[r2SCAN+rVV10] CoAl (100)/IrSi (011): interface separation energy = 4.63 J/m2, shortest film–substrate distance = 2.12 Å, work function of the film minus that of the substrate = -0.56 eV